zinc-blende ZnTe, carriers: both | PBEsol, with HSE06's band energies | ambipolar electron-hole mobility 250.7 cm²/Vs